Calculated properties

compound  space group  functional  remark  result
Si(CN$_2$)$_2$  Pn$\bar{3}$m, cubic  r2SCAN meta-GGA  has imaginary modes  wavenumber of the most imaginary phonon mode -65 cm⁻¹; phonon cutoff frequency 2478 cm⁻¹
CaAuSb  P63/mmc  r2SCAN meta-GGA  has imaginary modes  wavenumber of the most imaginary phonon mode -39 cm⁻¹